When AlTi2TaB8 in P6/mmm is calculated with GGA-PBEsol, the bulk modulus is 250 GPa.
When Pd4FeCr in P4/mmm is calculated with r2SCAN meta-GGA, the bulk modulus is 167 GPa.
When ZnCdCaS3 in Cm is calculated with GGA-PBEsol, the bulk modulus is 57 GPa.
When Sr2ZnGa3Ge4 in P-4m2 is calculated with r2SCAN meta-GGA, the bulk modulus is 61 GPa.
We ran r2SCAN meta-GGA on CoNbTi2 in P4/mmm and found that its bulk modulus is 149 GPa.
When Pd2Zr4N in Fd-3m is calculated with r2SCAN meta-GGA, the bulk modulus is 164 GPa.
When ZnCr in P4/nmm (in the unit cell of CrAl) is calculated with r2SCAN meta-GGA, the bulk modulus is 149 GPa.
We ran r2SCAN meta-GGA on Cu3Pt4Mn in I4/mmm and found that its bulk modulus is 204 GPa.
We ran PET-OMAD-S (machine-learned potential) on HgCd3Te4 in I-42m and found that its bulk modulus is 40 GPa.
We ran GGA-PBEsol on Ti3Pt4 in I4/mmm and found that its bulk modulus is 196 GPa.
When PtCo5 in Cmmm is calculated with r2SCAN meta-GGA, the bulk modulus is 209 GPa.
When ScSe in P63/mmc is calculated with r2SCAN meta-GGA, the bulk modulus is 89 GPa.